formula  symmetry  functional  result
monoclinic NaAgCo2O3  C2/c  PBE+U  cell volume (56 atoms) 730.2 Å³
orthorhombic Rb3K2I5  Immm  r²SCAN+D3(BJ)-ATM  volume of the conventional unit cell 907.2 Å³; number of atoms in the cell 20
tetragonal Ti4MoWP4  P4/m  PBEsol  unit-cell volume 137.7 Å³; number of formula units Z 1
orthorhombic MgGeSe3  Pnma  r2SCAN  cell volume V 437.0 Å³; number of formula units Z 4